crystal, symmetry, functional, result
Na3MgO(PO4), Pna21, DFT-r2SCAN, cell volume V 522.0 Å³; number of atoms in the cell 40
orthorhombic SnTaGe2, Pmc2_1, AM05, cell volume V (8 atoms) 173.4 Å³; volume per atom 21.67 Å³
hexagonal Fe3GaTe2, P6_3/mmc, DFT-PBE, cell volume V 247.0 Å³; number of formula units Z 2; volume per atom 20.58 Å³
orthorhombic TiMoSi2, Pmm2, DFT (LDA), cell volume V 56.22 Å³; number of formula units Z 1